DFT results

Crystal	Symmetry	Method	Result
rutile NbO2	P42/mnm	MACE-MPA-0 (machine-learned potential)	conventional cell volume (Z = 2) 73.36 Å³
trigonal Mn2Fe7Si3	No. 156	r2SCAN	volume of the conventional unit cell 135.0 Å³; number of formula units Z 1
CrB-type YSi	Cmcm	r2SCAN	unit cell volume 173.8 Å³; number of atoms in the cell 8
monoclinic Ba2ZnIn3	No. 8	r2SCAN+rVV10	cell volume V (12 atoms) 363.0 Å³
Pb3ZnS2Te2	R3m	PET-OMat-S (machine-learned potential)	cell volume V (hexagonal axes, 24 atoms) 878.5 Å³
trigonal zinc germanium nitride	No. 156	LDA	unit-cell volume 44.87 Å³; number of formula units Z 1
Mg2Pt7Au	P4/mmm	r2SCAN	unit-cell volume (20 atoms) 308.2 Å³; volume per atom 15.41 Å³
orthorhombic Cs2TiSe3	No. 63	MACE-MPA-0+D3(BJ) (machine-learned potential)	unit cell volume 825.8 Å³; number of formula units Z 4
wurtzite indium phosphide	-	SevenNet-0 (machine-learned potential)	volume of the unit cell 105.4 Å³; number of atoms in the cell 4
Pt2Ni3	R-3m	PBEsol	volume of the conventional unit cell (hexagonal axes, 15 atoms) 188.8 Å³; volume per atom 12.58 Å³
monoclinic BaGe7N10	No. 7	HSE06	volume of the conventional unit cell (36 atoms) 501.5 Å³
cubic WSi	No. 198	r2SCAN	volume of the unit cell (Z = 4) 114.8 Å³
hexagonal SrCuSb	No. 194	r2SCAN	cell volume V 157.1 Å³; number of formula units Z 2
rhombohedral GaAlO3	No. 161	MACE-MPA-0 (machine-learned potential)	unit cell volume (hexagonal axes) 279.4 Å³; number of atoms in the cell 30
Hf2N2O	Cmc21	PBE	cell volume V 406.4 Å³; number of formula units Z 4
monoclinic NaICl2	No. 15	r2SCAN	volume of the unit cell 488.6 Å³; number of formula units Z 4